Computed values

DFT (LDA) gives Sn₃CdTeSSe₂ (Amm2) (in the unit cell of CdZn₃TeSSe₂) a near-Fermi-level density of states (DOS, window half-width ≈ 0.2 eV) of 0.317 states/eV per atom.

DFT-HSE06 predicts that a (100) thin film of Mg-Pd-Al compound Mg₄PdAl (t ≈ 10 Å, outermost Mg atoms replaced with Cd) has a near-Fermi-level density of states (DOS, window half-width ≈ 0.2 eV) of 0.350 states/eV per atom.

MS0 predicts that Pt2Rh (P-3m1) has a near-Fermi-level density of states (DOS, window half-width ≈ 0.2 eV) of 1.612 states/eV per atom and a mean carrier speed at the Fermi energy of 4.045 10⁵ m/s.

rMS-RPBEl predicts that CaPdAgSi2 (I-4m2) has a near-Fermi-level density of states (DOS, window half-width ≈ 0.2 eV) of 0.441 states/eV per atom.

DFT-r2SCAN gives Sc3Ru2Cd (P4/mmm) (remark: doubtful) a near-Fermi-level density of states (DOS, window half-width ≈ 0.2 eV) of 0.623 states/eV per atom.

WC gives NiAl7 (I4/mmm) (remark: doubtful) a near-Fermi-level density of states (DOS, window half-width ≈ 0.2 eV) of 0.321 states/eV per atom.

DFT-r2SCAN gives the Cr-Ni compound CrNi₇ (P4/mmm) a near-Fermi-level density of states (DOS, window half-width ≈ 0.2 eV) of 1.399 states/eV per atom and a spin polarization near EF of -22.16 %.

DFT-PBEsol predicts that vanadium rhodium antimonide (VRhSb) (F-43m) has a near-Fermi-level density of states (DOS, window half-width ≈ 0.2 eV) of 0.916 states/eV per atom, a mean carrier speed at the Fermi energy of 1.522 10⁵ m/s, a spin polarization near EF of 99.62 % and a largest atomic spin magnetic moment of 1.065 Bohr magnetons.

DFT-HSE06 gives the Ru-Co-Pt-Al compound RuCoPt₂Al₆ (P3m1) a near-Fermi-level density of states (DOS, window half-width ≈ 0.2 eV) of 0.453 states/eV per atom, a Hill-averaged shear modulus GH of 66.90 GPa, a VRH Young's modulus of 176.6 GPa, a C11 of 247.8 GPa, a C12 of 114.8 GPa and a C13 of 114.3 GPa.

MN15-L gives cubic perovskite NiLaO₃ a near-Fermi-level density of states (DOS, window half-width ≈ 0.2 eV) of 0.225 states/eV per atom.

DFT-PBEsol gives the Fe-Co-Ni compound Fe₃CoNi₂ (Pmmm) a near-Fermi-level density of states (DOS, window half-width ≈ 0.2 eV) of 0.955 states/eV per atom, a spin polarization near EF of -32.29 %, a Hill-averaged shear modulus GH of 86.75 GPa, a VRH Young's modulus of 227.2 GPa, a largest atomic spin magnetic moment of 2.562 Bohr magnetons and an isotropic Poisson ratio (VRH) of 0.309.

HSE12s gives Sc₄As₃Se (Pm-3m) a near-Fermi-level density of states (DOS, window half-width ≈ 0.2 eV) of 0.185 states/eV per atom.

DFT-HSE06 gives the Ta-Au compound Ta₃Au₂ (I4/mmm) a near-Fermi-level density of states (DOS, window half-width ≈ 0.2 eV) of 0.457 states/eV per atom.

GAM predicts that the (10-11) surface of Ag5Cu4 (P-3m1) (9.5 Å film) has a near-Fermi-level density of states (DOS, window half-width ≈ 0.2 eV) of 0.283 states/eV per atom.

DFT-PBEsol predicts that PdCoIn4 (P4/mmm) has a near-Fermi-level density of states (DOS, window half-width ≈ 0.2 eV) of 0.611 states/eV per atom, a Hill-averaged shear modulus GH of 33.34 GPa, a VRH Young's modulus of 89.69 GPa, a C11 of 140.5 GPa, a C12 of 73.85 GPa and a C13 of 74.68 GPa.

HLE17 gives CsSnTe2 (I4/mcm) a near-Fermi-level density of states (DOS, window half-width ≈ 0.2 eV) of 0.478 states/eV per atom.

SOGGA gives Ru2Cu (I4/mmm) (on the lattice of Ru2Pt) a near-Fermi-level density of states (DOS, window half-width ≈ 0.2 eV) of 0.902 states/eV per atom, a mean carrier speed at the Fermi energy of 4.831 10⁵ m/s, a free-carrier plasma energy averaged over all directions of 6.797 eV, an unscreened plasma energy in the basal plane of 7.399 eV, a ħω_p,c of 5.396 eV and a bulk resistivity × MFP, directional mean of 5.874 10⁻¹⁶ Ω m².

MGGAC gives a (101) thin film of Mg-Y compound Mg₅Y (t_film ≈ 13 Å, surface ∥ parent {301}_tet, Ca replacing the outermost Mg) a near-Fermi-level density of states (DOS, window half-width ≈ 0.2 eV) of 0.700 states/eV per atom.

vdW-DF-cx gives the Sr-Pd-Au-In compound Sr₂PdAuIn₄ (Amm2) a near-Fermi-level density of states (DOS, window half-width ≈ 0.2 eV) of 0.429 states/eV per atom.

r2SCAN+rVV10 gives the Mn-Pb compound Mn₃Pb (Pm-3m) (remark: not the ground state) a near-Fermi-level density of states (DOS, window half-width ≈ 0.2 eV) of 1.135 states/eV per atom, a mean carrier speed at the Fermi energy of 3.151 10⁵ m/s, a spin polarization near EF of -69.03 % and a largest atomic spin magnetic moment of 4.031 Bohr magnetons.

DFT-r2SCAN predicts that the (11-20) surface of zirconium oxide (Zr₂O) (P-3m1) (4.9 Å slab) has a near-Fermi-level density of states (DOS, window half-width ≈ 0.2 eV) of 0.789 states/eV per atom.

DFT-HSE06 predicts that the (1 1 0) surface of Sc-Zr compound Sc₄Zr (I4/m) (5.1 Å slab) has a near-Fermi-level density of states (DOS, window half-width ≈ 0.2 eV) of 1.512 states/eV per atom.

DFT-r2SCAN gives delta-WN (+3.6% [1-100]/[11-20] shear strain) a near-Fermi-level density of states (DOS, window half-width ≈ 0.2 eV) of 0.500 states/eV per atom, a mean carrier speed at the Fermi energy of 7.268 10⁵ m/s, a strain energy Es of 10.51 meV atom⁻¹ and a stress in shear of 9.008 GPa.

DFT-r2SCAN predicts that the Co-Ni-Cu compound CoNi₄Cu₃ (Cmmm) (in the unit cell of CoNi₄Ag₃) has a near-Fermi-level density of states (DOS, window half-width ≈ 0.2 eV) of 0.916 states/eV per atom, a spin polarization near EF of -67.39 % and a largest atomic spin magnetic moment of 2.233 Bohr magnetons.